crystal & symmetry & method & result \\
\hline
RbAlSi & P6$_3$/mmc & LDA & unit cell volume (6 atoms) 171.7 Å³; volume per atom 28.62 Å³ \\
TiPdNi$_2$Ge$_4$ & Pm & PBEsol & unit cell volume (8 atoms) 118.7 Å³; volume per atom 14.83 Å³ \\
Co$_3$ZnF$_8$ & P2/m & SevenNet-0 (machine-learned potential) & unit cell volume 146.4 Å³; number of formula units Z 1 \\
Sc$_5$HfIn$_3$ & P6$_3$/mcm & r²SCAN & unit cell volume 409.0 Å³; number of atoms in the cell 18; volume per atom 22.72 Å³ \\
TaI4 & P4/mcc & PBEsol & unit cell volume 440.6 Å³; number of atoms in the cell 10 \\
AlIn$_3$PAs$_3$ & Cm & PET-OMat-S (machine-learned potential) & unit cell volume 350.0 Å³; number of atoms in the cell 16 \\
ordered Rb$_{0.5}$Li$_{0.5}$Br & Cmcm & r2SCAN+rVV10 & unit cell volume (16 atoms) 490.4 Å³; volume per atom 30.65 Å³ \\
BiAlPAs & P$\bar{4}$m2 & PBEsol & unit cell volume 216.5 Å³; number of atoms in the cell 8; volume per atom 27.07 Å³ \\
MoRuAu & Fmm2 & HISS & unit cell volume 184.4 Å³; number of atoms in the cell 12 \\
MoPd2 & Cmcm & EAM (force field) & unit cell volume 191.0 Å³; number of atoms in the cell 12; volume per atom 15.92 Å³ \\
L12 Ni$_3$Ge & Pm$\bar{3}$m & PET-OMat-S (machine-learned potential) & unit cell volume 45.44 Å³; number of atoms in the cell 4 \\
Nb$_2$W$_3$C$_2$N$_3$ & P$\bar{6}$m2 & MACE-MPA-0 (machine-learned potential) & unit cell volume (10 atoms) 104.4 Å³ \\